DFT (r2SCAN) run on CsGaH2 in Pnma finished: energy above hull = 0.0 meV/atom, cohesive energy = 2.37 eV/atom, density = 3.80 g/cm³